Simulation summary

formula & symmetry & method & result \\
\hline
InNTiZr & P$\bar{3}$m1 & r2SCAN & mean Bader charge (Zr) 1.42 e; mean Bader charge (Ti) 1.43 e; mean Bader charge (In) -0.88 e; mean Bader charge (N) -1.96 e \\
SrFe3Ge2 & P63/mmc & r2SCAN & bulk modulus 81 GPa \\